compound, symmetry, functional, result
Rh₅Mo₄V, "Pmmm, #47", DFT (r2SCAN), ε2^inter(0.5 eV) 39; ε2^inter(0.75 eV) 29; ε2^inter(1 eV) 39; ε2^inter(1.25 eV) 48; ε2^inter(1.5 eV) 51; ε2^inter(2 eV) 42
La3NiIn, C2/m, DFT (r2SCAN), ε2^inter(3 eV) 12; ε2^inter(5 eV) 5.4
Cu₃PO₄, "I4̄2m, #121", DFT (r2SCAN), ε2^inter(0.5 eV) 2.1; ε2^inter(0.75 eV) 1.6; ε2^inter(1 eV) 1.3; ε2^inter(1.25 eV) 1.2; ε2^inter(1.5 eV) 1.2; ε2^inter(2 eV) 1.2
RuFeTaSc, "P4mm, #99", DFT (r2SCAN), ε2^inter(0.5 eV) 39; ε2^inter(0.75 eV) 29; ε2^inter(1 eV) 28; ε2^inter(1.25 eV) 27; ε2^inter(1.5 eV) 25; ε2^inter(2 eV) 22
Ga₃ZnMg₂, "Fmmm, #69", DFT (r2SCAN), ε2^inter(0.5 eV) 69; ε2^inter(0.75 eV) 29; ε2^inter(1 eV) 19; ε2^inter(1.25 eV) 13; ε2^inter(1.5 eV) 13; ε2^inter(2 eV) 42
AlGa₄Y, "Pmma, #51", DFT (r2SCAN), ε2^inter(0.5 eV) 119; ε2^inter(0.75 eV) 89; ε2^inter(1 eV) 89; ε2^inter(1.25 eV) 81; ε2^inter(1.5 eV) 55; ε2^inter(2 eV) 37
Ag₈P, "I4/mmm, #139", DFT (r2SCAN), ε2^inter(0.5 eV) 68; ε2^inter(0.75 eV) 69; ε2^inter(1 eV) 62; ε2^inter(1.25 eV) 42; ε2^inter(1.5 eV) 25; ε2^inter(2 eV) 13
IrTm₃, "Pnma, #62", DFT (r2SCAN), ε2^inter(3 eV) 13; ε2^inter(5 eV) 6.5